At the DFT-PBEsol level, KTlPb2Cl6 in R3 (remark: without LO-TO splitting) shows a highest optical phonon frequency at Γ of 234 cm⁻¹.

According to DFT-HSE06, Ti3Mo5 in Cmmm has a DOS near E_F (about ±0.2 eV) of 1.006 states/eV per atom.